With r2SCAN, we obtain for the iron cobalt boride FeCo2B3 [Cmcm] (remark: the magnetic order is undecided) a magnetic moment of 0.00 μB/formula unit.
With r2SCAN, we obtain for the hafnium tantalum carbide HfTa2C2 [R-3m] a magnetic moment of 0.00 μB per formula unit.